## F1 Mn1 O1 in Pnma
r2SCAN+rVV10 results
remark: other calculations of this phase find no net moment
magnetic moment per formula unit: 4.00 μB

## Ag5 Co1 in Cmmm
vdW-DF-cx results
remark: not the ground state
magnetic moment per formula unit: 1.59 μB

## Cs1 O8 Sm1 W2 in C2/c
r²SCAN results
remark: 4f moments left out
total magnetic moment per formula unit: 0.00 μ_B

## Cu1 Li1 Mn4 S8 in F-43m
r²SCAN results
remark: another spin order may be lower
net moment: 13.90 μB/formula unit

## Cd1 F1 O2 Sb1 in P4/nmm
r²SCAN results
net magnetic moment: 0.00 μB per formula unit

## Li3 Rb1 S4 Ti1 in P-1
HSEsol results
net moment: 0.00 μB/formula unit

## hexagonal FeGe in P6/mmm
GGA-PBE results
remark: other calculations of this phase find no net moment
net moment: 1.34 μB/formula unit

## Li5Mo7N12 in Pm
r²SCAN results
magnetic moment: 0.00 μB per formula unit

## Ag1 Cr1 Se2 in R3m
r2SCAN+rVV10 results
net magnetic moment: 0.00 μB/formula unit

## Al4 C1 N4 Si1 in R3m
r²SCAN results
total spin moment: 0.00 μB/formula unit

## Hf2 Os1 Ru1 in Fm-3m
r2SCAN+rVV10 results
magnetic moment per formula unit: 0.00 μB

## B1 C1 Tc1 V1 in Cmcm
r²SCAN results
magnetic moment: 0.00 μB per formula unit